DFT results

crystal & space group & system & functional & remark & result \\
\hline
Na₃Ce₃InS₈ & #166 & - & r2SCAN+rVV10 & - & field gradient Vzz (Na) -0.18 ×10²¹ V/m²; field gradient's asymmetry (Na) 0.98; quadrupole coupling size (Na) 0.464 MHz; highest NQR line (Na) 0.267 MHz; field gradient Vzz (In) 0.13 ×10²¹ V/m²; field gradient's asymmetry (In) 0.27 \\
SrCuCr₂O₈ & #2 & - & r2SCAN + SOC & - & spin magnetisation 0.08 T \\
Al₂NP & #160 & (112̄0) surface plane, 8.7 Å film & r²SCAN & - & surface electron affinity 4.0 eV \\
Y(SH)S & P21/m & - & r²SCAN & - & electron mass (at 9° from the normal to the bc plane) 0.83 m_e; electron mass (along b) 1.3 m_e; electron mass (at 9° from c) 1.6 m_e \\
Cu₂HgSiS₂Te₂ & #5 & Ag_Cu, 1 in 8 & r2SCAN+rVV10 & - & substitution energy 0.2 eV \\
ScHf₄Zr₃N₈ & #166 & - & r²SCAN & - & elastic constant (C11) 476 GPa; elastic constant (C12) 145 GPa; elastic constant (C13) 173 GPa; elastic constant (C33) 439 GPa; elastic constant (C44) 194 GPa; elastic constant (C14) -39.5 GPa \\
Hf₂PdSi₂ & #71 & - & r²SCAN & - & mean interband ε2 from 800 to 2500 nm 24 \\
Ca₃LaMn₄O₁₂ & #6 & - & HSE06 & - & sizes of the largest moments within atomic spheres (Mn) 2.88 μB \\
ZrBeSi & #194 & - & HSE06 + SOC & - & undoped Seebeck coefficient with scattering by density of states (300 K) -12 μV/K; undoped Seebeck coefficient with scattering by density of states (600 K) -25 μV/K; undoped Seebeck coefficient with scattering by density of states (900 K) -27 μV/K \\
AgTeF6 & Fm-3m & - & HISS & - & lowest optical phonon at the zone centre (negative if imaginary) 35.01 cm⁻¹ \\
Sc₅Mg₄Zr & #123 & - & r²SCAN & - & energy of formation 0.0 eV/atom \\
BaAg₄As₂ & #136 & (001) surface plane, 10.7 Å film & r2SCAN+SOC & doubtful: it includes the strain energy of another functional's geometry & surface energy 0.7 J/m2 \\
geikielite (magnesium metatitanate) & - & - & BEEF-vdW & - & isotropic shear modulus 85.8 GPa; isotropic Young's modulus 218 GPa; isotropic Poisson's ratio 0.269; elastic constant C11 312 GPa; elastic constant C12 125 GPa; elastic constant C13 76.3 GPa \\
Sr₂MgIr₃As₄ & #115 & - & r²SCAN & - & width of hyperbolic range 0.00 eV; mean interband ε2 from 800 to 2500 nm 29 \\
ordered Ca₃Si₀.₅Ge₀.₅O & #44 & - & SCAN & doubtful: it includes the strain energy of another functional's geometry & energy of mixing from Ca3SiO and Ca3GeO in the Imma structure -0.006 meV/atom \\
AuZn₂ & #63 & - & r²SCAN & - & width of hyperbolic range 0.00 eV; mean interband ε2 from 800 to 2500 nm 29 \\
Li2PtGa & F-43m & - & r²SCAN & - & bulk modulus 92 GPa \\
C₁₂H₁₁Br₂CuN₃ & #4 & - & r2SCAN+rVV10 shifted to the HSE06 gap & - & calculated onset above band gap 0.32 eV; onset of direct absorption at 10 per μm 4.03 eV; direct absorption at 589 nm 0.00 per μm; efficiency of an ideal solar cell 0.5 μm thick by direct absorption 2.6 % \\
Hf4Zn2Al5 & P2/m & - & r²SCAN & - & energy of formation -0.4 eV/atom \\
Ag₂GeTe₂S & #36 & positive charge carriers (holes) & HSE06 + SOC & - & highest power factor over relaxation time (with a coefficient of at least 100 microvolt per K, 300 K) 6.5 ×10¹⁰ W/(m K² s) \\
Ag3Sn2Si3P6 & I-43m & - & r²SCAN & signs depend on the cell's orientation & piezoelectric strain coefficient (d14) 1.2 pC/N \\
LuBeGe & P-6m2 & (10-11) surface & r²SCAN & - & surface energy 1.5 J/m2 \\
Pd₂CoGe & #139 & - & r²SCAN & - & volume 14 Å³/atom \\
K2NiBr5 & P4/mmm & - & PBEsol & - & density of states within about 0.4 eV of the Fermi level 0.241 states/eV per atom \\
L10 IrMn & - & +2.25% uniaxial strain along [001], other dimensions held & SCAN & - & density of states within about 0.4 eV of the Fermi level 1.150 states/eV per atom; largest spin moment on one atom 3.408 μB \\
VSnS4 & Pmn21 & sheet, 1 layer & rVV10 & - & calculated band gap 0.0 eV \\
Hg₀.₀₆₂₅Mg₀.₉₃₇₅S₀.₁₈₇₅Te₀.₈₁₂₅/HgZnTe (50% Hg) heterostructure on a (001) Hg₀.₅Zn₀.₅Te substrate & - & - & HSE06 + SOC & - & electron barrier from the first layer into the second -1.084 eV; calculated first layer's gap 2.761 eV; calculated second layer's gap 0.709 eV \\
Co5GaS8 & F-43m & - & r2SCAN+U and HSE06 & signs depend on the cell's orientation & piezoelectric stress coefficient (e14) -0.18 C/m² \\
Ba₈PtN₂ & #15 & - & r2SCAN+rVV10 & - & calculated band gap 0.0 eV \\
Ba₈PN₃I₄ & #166 & - & r2SCAN+rVV10 & - & mean Bader basin volume (Ba) 28.7 Å³; mean Bader basin volume (P) 38.3 Å³; mean Bader basin volume (N) 23.9 Å³; mean Bader basin volume (I) 48.9 Å³ \\
Na2Be2Si3O9 & Pnma & - & r²SCAN & - & electron Frohlich coupling 3.25; electron polaron binding 203 meV; electron polaron mass 1.0 m_e; hole Frohlich coupling 8.51; mean longitudinal polar phonon 60 meV \\
Mg4SnBi & C2/c & - & r²SCAN & - & permittivity at 633 nm (ε1) 17; permittivity at 633 nm (ε2) 25 \\